monoclinic Rb2Tl2Te2Se (space group C2/m, No. 12); r2SCAN+rVV10; Vzz(Te): -15.9 ×10²¹ V/m²; Vzz(Se): 50.0 ×10²¹ V/m²; quadrupole asymmetry parameter for selenium: 0.03
tetragonal Sr2NiPd3Ga4 (space group P-4m2, No. 115); DFT-r2SCAN; Vzz(Sr): 0.98 ×10²¹ V/m²; quadrupole asymmetry parameter for strontium: 0.09; modulus of the strontium nuclear quadrupole coupling e²Qq/h: 7.26 MHz; max. NQR freq. (Sr): 1.21 MHz; Vzz(Ni): 1.09 ×10²¹ V/m²; quadrupole asymmetry parameter for nickel: 0.00